Ca$_2$LaN$_4$Ta (space group #31) by DFT (r2SCAN) => elastic modulus c$_{11}$ 154 GPa, elastic modulus c$_{12}$ 105 GPa, elastic modulus c$_{13}$ 87.9 GPa, elastic modulus c$_{22}$ 144 GPa, elastic modulus c$_{23}$ 80.4 GPa, elastic modulus c$_{33}$ 83.2 GPa
CaO$_4$Sr (space group #5) by DFT (r2SCAN) => elastic modulus c$_{46}$ 1.4 GPa
GaNi$_5$ (space group #65) by DFT (r2SCAN) => elastic modulus c$_{11}$ 281 GPa, elastic modulus c$_{12}$ 170 GPa, elastic modulus c$_{13}$ 168 GPa, elastic modulus c$_{22}$ 273 GPa, elastic modulus c$_{23}$ 175 GPa, elastic modulus c$_{33}$ 275 GPa
CuO$_6$WZn$_2$ (space group #1) by DFT (r2SCAN) => elastic modulus c$_{45}$ 2.4 GPa, elastic modulus c$_{46}$ 15.2 GPa, elastic modulus c$_{56}$ 5.8 GPa
FeSc$_3$ (space group #63) by DFT (r2SCAN) => elastic modulus c$_{44}$ 28.3 GPa, elastic modulus c$_{55}$ 40.2 GPa, elastic modulus c$_{66}$ 46.6 GPa
GeMo$_3$Nb$_3$Sn (space group #146) by DFT (r2SCAN) => elastic modulus c$_{11}$ 348 GPa, elastic modulus c$_{12}$ 135 GPa, elastic modulus c$_{13}$ 147 GPa, elastic modulus c$_{33}$ 332 GPa, elastic modulus c$_{44}$ 119 GPa, elastic modulus c$_{14}$ 19.7 GPa
In3Te4 (space group P-43m) by r²SCAN+rVV10 => elastic modulus c$_{11}$ 23.1 GPa, elastic modulus c$_{12}$ 17.9 GPa, elastic modulus c$_{44}$ 2.6 GPa
B$_2$GeNb$_4$P (space group #187) by DFT (r2SCAN) => elastic modulus c$_{11}$ 301 GPa, elastic modulus c$_{12}$ 131 GPa, elastic modulus c$_{13}$ 147 GPa, elastic modulus c$_{33}$ 329 GPa, elastic modulus c$_{44}$ 179 GPa
AgAlCaF$_6$ (space group #163) by DFT (r2SCAN) => elastic modulus c$_{11}$ 132 GPa, elastic modulus c$_{12}$ 83.2 GPa, elastic modulus c$_{13}$ 55.1 GPa, elastic modulus c$_{33}$ 68.4 GPa, elastic modulus c$_{44}$ 42.2 GPa, elastic modulus c$_{15}$ 4.5 GPa
Cu$_4$Ge$_2$Y$_3$ (space group #189) by DFT (r2SCAN) => elastic modulus c$_{11}$ 138 GPa, elastic modulus c$_{12}$ 67.0 GPa, elastic modulus c$_{13}$ 70.9 GPa, elastic modulus c$_{33}$ 171 GPa, elastic modulus c$_{44}$ 72.6 GPa
SrPd4CuIn2 (space group R-3m) by DFT (r2SCAN) => elastic modulus c$_{11}$ 140 GPa, elastic modulus c$_{12}$ 97.9 GPa, elastic modulus c$_{13}$ 50.5 GPa, elastic modulus c$_{33}$ 77.7 GPa, elastic modulus c$_{44}$ 17.3 GPa, elastic modulus c$_{14}$ -16.4 GPa
O$_8$SnV$_3$ (space group #8) by r²SCAN+U => elastic modulus c$_{46}$ -8.5 GPa
ClEuHO (space group #186) by DFT (r2SCAN) => elastic modulus c$_{11}$ 71.6 GPa, elastic modulus c$_{12}$ 33.5 GPa, elastic modulus c$_{13}$ 24.8 GPa, elastic modulus c$_{33}$ 65.3 GPa, elastic modulus c$_{44}$ 16.2 GPa
CaLa3Mg2 (space group P4/mmm) by DFT (r2SCAN) => elastic modulus c$_{11}$ 45.2 GPa, elastic modulus c$_{12}$ 22.2 GPa, elastic modulus c$_{13}$ 22.0 GPa, elastic modulus c$_{33}$ 32.7 GPa, elastic modulus c$_{44}$ 27.8 GPa, elastic modulus c$_{66}$ 32.0 GPa
monoclinic ErNiO$_3$ by r²SCAN+U => elastic modulus c$_{46}$ 0.7 GPa
Al$_2$C$_3$Th$_2$ (space group #58) by DFT (r2SCAN) => elastic modulus c$_{44}$ 128 GPa, elastic modulus c$_{55}$ 105 GPa, elastic modulus c$_{66}$ 106 GPa
FePd$_3$Ti$_4$ (space group #123) by DFT (r2SCAN) => elastic modulus c$_{11}$ 242 GPa, elastic modulus c$_{12}$ 65.5 GPa, elastic modulus c$_{13}$ 135 GPa, elastic modulus c$_{33}$ 237 GPa, elastic modulus c$_{44}$ 70.5 GPa, elastic modulus c$_{66}$ 36.5 GPa
ScAgGaSn (space group Pmmm) by DFT (r2SCAN) => elastic modulus c$_{11}$ 146 GPa, elastic modulus c$_{12}$ 59.7 GPa, elastic modulus c$_{13}$ 55.6 GPa, elastic modulus c$_{22}$ 127 GPa, elastic modulus c$_{23}$ 63.3 GPa, elastic modulus c$_{33}$ 123 GPa
BaNpO4(OH)·H2O (space group P-1) by DFT (r2SCAN) => elastic modulus c$_{24}$ -2.4 GPa, elastic modulus c$_{25}$ 10.2 GPa, elastic modulus c$_{26}$ 0.0 GPa, elastic modulus c$_{34}$ -5.7 GPa, elastic modulus c$_{35}$ -2.8 GPa, elastic modulus c$_{36}$ -2.9 GPa
Cd$_3$MgTe$_4$ (space group #121) by r²SCAN+rVV10 => elastic modulus c$_{11}$ 52.0 GPa, elastic modulus c$_{12}$ 36.3 GPa, elastic modulus c$_{13}$ 36.2 GPa, elastic modulus c$_{33}$ 52.0 GPa, elastic modulus c$_{44}$ 19.1 GPa, elastic modulus c$_{66}$ 19.1 GPa
Ag$_2$La$_2$Zn$_3$ (space group #12) by DFT (r2SCAN) => elastic modulus c$_{11}$ 108 GPa, elastic modulus c$_{12}$ 54.6 GPa, elastic modulus c$_{13}$ 48.4 GPa, elastic modulus c$_{22}$ 106 GPa, elastic modulus c$_{23}$ 37.7 GPa, elastic modulus c$_{33}$ 95.4 GPa
Y2IrPd3Ge4 (space group P4mm) by DFT (r2SCAN) => elastic modulus c$_{11}$ 185 GPa, elastic modulus c$_{12}$ 92.4 GPa, elastic modulus c$_{13}$ 124 GPa, elastic modulus c$_{33}$ 188 GPa, elastic modulus c$_{44}$ 44.7 GPa, elastic modulus c$_{66}$ 22.7 GPa
CrO$_9$Sb$_2$Sr$_3$ (space group #164) by r²SCAN+U => elastic modulus c$_{11}$ 283 GPa, elastic modulus c$_{12}$ 94.0 GPa, elastic modulus c$_{13}$ 102 GPa, elastic modulus c$_{33}$ 277 GPa, elastic modulus c$_{44}$ 101 GPa, elastic modulus c$_{14}$ -8.9 GPa
In$_2$LaSc$_2$ (space group #127) by DFT (r2SCAN) => elastic modulus c$_{11}$ 104 GPa, elastic modulus c$_{12}$ 49.7 GPa, elastic modulus c$_{13}$ 32.5 GPa, elastic modulus c$_{33}$ 120 GPa, elastic modulus c$_{44}$ 40.1 GPa, elastic modulus c$_{66}$ 43.7 GPa
CuGaLa (space group #12) by DFT (r2SCAN) => elastic modulus c$_{11}$ 84.7 GPa, elastic modulus c$_{12}$ 45.1 GPa, elastic modulus c$_{13}$ 27.7 GPa, elastic modulus c$_{22}$ 138 GPa, elastic modulus c$_{23}$ 44.1 GPa, elastic modulus c$_{33}$ 101 GPa
Sm$_5$Tl$_3$ (space group #140) by DFT (r2SCAN) => elastic modulus c$_{11}$ 109 GPa, elastic modulus c$_{12}$ 33.5 GPa, elastic modulus c$_{13}$ 33.6 GPa, elastic modulus c$_{33}$ 65.4 GPa, elastic modulus c$_{44}$ 0.3 GPa, elastic modulus c$_{66}$ 34.4 GPa
Ba2Ru2P2N (space group C2/m) by DFT (r2SCAN) => elastic modulus c$_{11}$ 195 GPa, elastic modulus c$_{12}$ 51.0 GPa, elastic modulus c$_{13}$ 48.4 GPa, elastic modulus c$_{22}$ 141 GPa, elastic modulus c$_{23}$ 61.0 GPa, elastic modulus c$_{33}$ 113 GPa
Mn23C6 (space group Fm-3m) by DFT (r2SCAN) => elastic modulus c$_{11}$ 299 GPa, elastic modulus c$_{12}$ 84.9 GPa, elastic modulus c$_{44}$ 107 GPa
Fe$_2$NiPt (space group #139) by DFT (r2SCAN) => elastic modulus c$_{11}$ 243 GPa, elastic modulus c$_{12}$ 182 GPa, elastic modulus c$_{13}$ 161 GPa, elastic modulus c$_{33}$ 316 GPa, elastic modulus c$_{44}$ 102 GPa, elastic modulus c$_{66}$ 129 GPa
CoCuScSi$_2$ (space group #119) by DFT (r2SCAN) => elastic modulus c$_{11}$ 219 GPa, elastic modulus c$_{12}$ 83.1 GPa, elastic modulus c$_{13}$ 98.8 GPa, elastic modulus c$_{33}$ 272 GPa, elastic modulus c$_{44}$ 89.1 GPa, elastic modulus c$_{66}$ 87.1 GPa
Y3Cu2Al9 (space group Immm) by DFT (r2SCAN) => elastic modulus c$_{44}$ 62.6 GPa, elastic modulus c$_{55}$ 79.3 GPa, elastic modulus c$_{66}$ 68.4 GPa
RhV$_4$ (space group #12) by DFT (r2SCAN) => elastic modulus c$_{11}$ 351 GPa, elastic modulus c$_{12}$ 192 GPa, elastic modulus c$_{13}$ 136 GPa, elastic modulus c$_{22}$ 322 GPa, elastic modulus c$_{23}$ 158 GPa, elastic modulus c$_{33}$ 349 GPa